Calculated properties

Formula	Symmetry	Functional	Result
orthorhombic Ba3Bi2O	Pbam	r2SCAN+rVV10	mean Bader effective charge QB of Ba 1.32 e; mean Bader effective charge QB of Bi -1.26 e; mean Bader effective charge QB of O -1.45 e
tetragonal Hf2MnCo2Al5	P4/mbm	r2SCAN	mean Bader effective charge QB of Hf 1.38 e; mean Bader effective charge QB of Mn -0.07 e; mean Bader effective charge QB of Co -3.16 e; mean Bader effective charge QB of Al 0.72 e